Simulation summary

DFT-r2SCAN run on BGe6V10 in P-31m, #162 finished: stiffness coefficient c11 = 347 GPa, stiffness coefficient c13 = 78.0 GPa, stiffness coefficient c33 = 344 GPa, stiffness coefficient c44 = 113 GPa, stiffness coefficient c15 = 16.8 GPa
r2SCAN+rVV10 run on TaTe4W in Cm, #8 finished: stiffness coefficient c46 = -17.4 GPa
r2SCAN+rVV10 run on C12H12CdN4O5S in P-1, #2 finished: stiffness coefficient c45 = 0.6 GPa, stiffness coefficient c46 = -1.7 GPa, stiffness coefficient c56 = -0.7 GPa
r2SCAN+U run on CrF6FeIn in C2, #5 finished: stiffness coefficient c46 = 5.5 GPa
DFT-r2SCAN run on MnPt5 in Cmmm, #65 finished: stiffness coefficient c11 = 315 GPa, stiffness coefficient c12 = 197 GPa, stiffness coefficient c13 = 214 GPa, stiffness coefficient c22 = 314 GPa, stiffness coefficient c23 = 191 GPa, stiffness coefficient c33 = 323 GPa
DFT-r2SCAN run on Ir5Ni in Cm, #8 finished: stiffness coefficient c11 = 544 GPa, stiffness coefficient c12 = 213 GPa, stiffness coefficient c13 = 269 GPa, stiffness coefficient c22 = 591 GPa, stiffness coefficient c23 = 212 GPa, stiffness coefficient c33 = 498 GPa
r2SCAN+U run on F16Mn7 in R-3, #148 finished: stiffness coefficient c11 = 105 GPa, stiffness coefficient c12 = 54.9 GPa, stiffness coefficient c13 = 47.4 GPa, stiffness coefficient c33 = 121 GPa, stiffness coefficient c44 = 24.5 GPa, stiffness coefficient c14 = 2.4 GPa
r2SCAN+rVV10 run on Cl6LiPa in C2/m, #12 finished: stiffness coefficient c46 = -1.4 GPa
r2SCAN+rVV10 run on Br9Cs3Y2 in R-3c, #167 finished: stiffness coefficient c11 = 31.0 GPa, stiffness coefficient c12 = 11.1 GPa, stiffness coefficient c13 = 8.6 GPa, stiffness coefficient c33 = 27.4 GPa, stiffness coefficient c44 = 5.4 GPa, stiffness coefficient c14 = 0.0 GPa
r2SCAN+rVV10 run on KInSe2 in C2/c finished: stiffness coefficient c11 = 39.5 GPa, stiffness coefficient c12 = 22.8 GPa, stiffness coefficient c13 = 16.6 GPa, stiffness coefficient c22 = 38.4 GPa, stiffness coefficient c23 = 15.6 GPa, stiffness coefficient c33 = 40.5 GPa
DFT-r2SCAN run on O7Ti2Y2 in C2/m, #12 finished: stiffness coefficient c11 = 189 GPa, stiffness coefficient c12 = 113 GPa, stiffness coefficient c13 = 109 GPa, stiffness coefficient c22 = 160 GPa, stiffness coefficient c23 = 101 GPa, stiffness coefficient c33 = 179 GPa
DFT-r2SCAN run on Al2CuLaSi in I4mm, #107 finished: stiffness coefficient c11 = 159 GPa, stiffness coefficient c12 = 56.1 GPa, stiffness coefficient c13 = 64.8 GPa, stiffness coefficient c33 = 159 GPa, stiffness coefficient c44 = 79.9 GPa, stiffness coefficient c66 = 60.9 GPa
r2SCAN+rVV10 run on Ba2HfTe4 in P21/m, #11 finished: stiffness coefficient c46 = -4.3 GPa
DFT-r2SCAN run on Co2PdPt2 in C2/m, #12 finished: stiffness coefficient c11 = 308 GPa, stiffness coefficient c12 = 169 GPa, stiffness coefficient c13 = 142 GPa, stiffness coefficient c22 = 269 GPa, stiffness coefficient c23 = 163 GPa, stiffness coefficient c33 = 356 GPa
DFT-r2SCAN run on GeSr2Zn3 in Pmm2, #25 finished: stiffness coefficient c44 = 22.5 GPa, stiffness coefficient c55 = 32.2 GPa, stiffness coefficient c66 = 27.3 GPa
DFT-r2SCAN run on ErMgPd in P-62m, #189 finished: stiffness coefficient c11 = 104 GPa, stiffness coefficient c12 = 65.8 GPa, stiffness coefficient c13 = 69.7 GPa, stiffness coefficient c33 = 98.6 GPa, stiffness coefficient c44 = 25.4 GPa